Simulation summary

- As₂Ba₅O₂ (#69): r2SCAN+rVV10 effective mass of electrons 0.37 m_e
- CN₄Si₃ (#6): r2SCAN+D3(BJ) effective mass of electrons 0.52 m_e